Calculated properties

| Formula | Space group | Case | Functional | Remark | Conduction band minimum below the vacuum level [eV] |
|---|---|---|---|---|---|
| orthorhombic DyAsTe(102) surface | Pnma | As-terminated, with Te beneath, from the bulk band edges | HSE | 4f levels left out | 4.65 |
| Mg2HgS3 | Fdd2 | (010) surface, 6.1 Å film | optB88-vdW | - | 4.06 |
| rhombohedral Cu3VTeS3(0001) surface | R3m | terminated by 3 Cu, with 3 S beneath, from the bulk band edges | r²SCAN | - | 4.74 |
| y-yttrium disilicate(010) surface | - | terminated by half a layer of Y, with 2 O beneath, from the bulk band edges | HSE | - | -0.18 |
| monoclinic wolframite-type copper tungstate(100) surface | - | terminated by half a layer of Cu, with O beneath, from the bulk band edges | HSE | - | 4.43 |
| monoclinic PbZr3O7(101) surface | P21/m | O-terminated, with PbZr beneath, from the bulk band edges | r²SCAN | - | 2.21 |
| CdAlSbS | R3m | (11-20) surface, 8.5 Å film | PBEsol+D3(BJ) | - | 3.91 |
| Cd4ZnSSe4 | R3m | (11-20) surface, 8.4 Å film | HISS | - | 3.91 |
| tetragonal LiSrN(101) surface | P42/mmc | terminated by half a layer of Li, with Sr beneath, from the bulk band edges | r²SCAN | - | 1.32 |
| trigonal BaZnMnF6(10-10) surface | P312 | terminated by 2 F, with Zn beneath, from the bulk band edges | r2SCAN+U | - | 2.57 |
| orthorhombic Ga2SnO4(010) surface | Ama2 | Sn-terminated, with 2 O beneath, from the bulk band edges | HSE | - | 2.08 |
| orthorhombic Al10Ge2O19(110) surface | Cmc21 | AlO2-terminated, with AlO, AlO2 and AlO2 beneath, from the bulk band edges | HSE | - | 3.62 |
| tetragonal zinc diarsenide(001) surface | P43212 | 14.5 Å film | r²SCAN | - | 3.53 |
| orthorhombic MgCd2SSe2(100) surface | Imm2 | 12.6 Å film | LAK | - | 3.87 |
| MgHg3Te4 | Pmn21 | (110) surface, ending in HgTe over HgTe, HgTe and MgTe, from the bulk band edges | r2SCAN+rVV10 | - | 4.86 |
| monoclinic Rb2GeS3(001) surface | C2/m | S-terminated, with Rb beneath, from the bulk band edges | r2SCAN+rVV10 | - | 2.55 |
| orthorhombic CuBiSF2(100) surface | Cmcm | 3.8 Å film | r²SCAN | - | 3.13 |
| K2Na3SiP3 | Pnma | (101) surface, ending in Na over P, from the bulk band edges | HSE | - | 1.81 |
| monoclinic NiCr2Se4(20-1) surface | C2/m | Se-terminated, with Cr beneath, from the bulk band edges | r²SCAN | - | 5.09 |
| monoclinic AgSnO(PO4) | C2/c | (110) surface plane, Ag-terminated, with O and OP beneath, from the bulk band edges | r²SCAN | - | 4.07 |
| tetragonal ScSnTaO6(110) surface | P42nm | terminated by 3 O, with Sc2Sn2Ta2O6 beneath, from the bulk band edges | HSE | - | 4.39 |
| monoclinic Ba3NF3(001) surface | P21/m | Ba-terminated, with F beneath, from the bulk band edges | HSE | - | 0.74 |
| MgSnSi2O6 | - | sheet, two layers, parallel, Sn over Si | r2SCAN+D3(BJ) | doubtful | 0.71 |
| monoclinic SrLa2IrO6(10-1) surface | P21/c | O-terminated, with O and O beneath, from the bulk band edges | r²SCAN | - | 3.15 |